{"compound": "monoclinic Ni₃B (trinickel boride)", "space_group": "P2₁/m", "method": "DFT-r2SCAN", "unit cell volume [Å³]": 74.48, "number of formula units Z": 2, "volume per atom [Å³]": 9.310}